r2SCAN+rVV10 with HSE06 band edges gives Al at the Zn position in orthorhombic ZnCd2Se2S (Cmc21) (in the growth environment that most promotes this defect) a midgap formation energy of -0.47 eV.

hybrid DFT (HSE06) predicts that monoclinic UNaCl4 (C2/m) has a theoretical smallest direct gap of 2.22 eV.